First-principles data

- NaYbP₂S₆ (space group P-1, #2): r2SCAN bulk modulus B0 26 GPa
- amorphous Ge31As22S26Se21: r²SCAN+rVV10 (remark: a learned potential made the glass) harmonic specific heat at 500 K 0.379 kJ/(kg K), harmonic specific heat at 600 K 0.382 kJ/(kg K)
- Li₂GeF₆ (space group P4₂/mnm, #136): r2SCAN mean on-site interatomic force constant (IFC) for Li 51 N/m, mean on-site interatomic force constant (IFC) for Ge 613 N/m, mean on-site interatomic force constant (IFC) for F 161 N/m
- InGaZnO4 (space group P2/m), Sn on In's site next to W on In's site, an ordered alloy: r2SCAN trap level Et − Ev (+3/+2) 1.42 eV
- TaHf2Se6 (space group C2/m): r2SCAN DOS within ~0.2 eV of EF 0.309 states/eV per atom
- FeGa (space group R-3m): r2SCAN elastic shear modulus 53 GPa, Young modulus 140 GPa
- B33 NiTi (space group Cmcm), -0.5% biaxial strain in the (001) plane: TM DOS within ~0.2 eV of EF 0.653 states/eV per atom, Fermi-surface average of vF 2.167 10⁵ m/s
- intermetallic Ba₅InGa₅ (space group P-6m2, #187): r2SCAN (remark: metallic, and in good metals electrons carry most of the heat) Pugh ratio (K/G) 1.51, speed of sound (longitudinal) 3.08 km s⁻¹, vt 1.82 km s⁻¹, Debye velocity 2.02 km s⁻¹, Debye temperature 189 K, minimal lattice thermal conductivity (k_min) 0.37 W/mK
- Ba(IO₃)₂·H₂O (space group C2/c, #15): r2SCAN electron m* at 3° relative to the c axis 0.51 m₀, CB effective mass me* at 3° from the a* direction 1.5 m₀, electron mass parallel to the b-axis 4.1 m₀
- intermetallic Sr₂PdPt₂ (space group C2/c, #15): r2SCAN formation energy from the elements -0.80 eV per atom
- Ta5Ge3C (space group P63/mcm): r2SCAN bulk modulus B0 216 GPa
- intermetallic Y₄PtAu₃ (space group Pmm2, #25), Zn_{Au} (site 1 of 3), 1 in 12: PBEsol DOS within ~0.4 eV of EF 0.683 states/eV per atom